First-principles data

When tetragonal BeS [P4$_{2}$/mnm] is calculated with HSE, the cell volume V (8 atoms) is 119.8 Å³.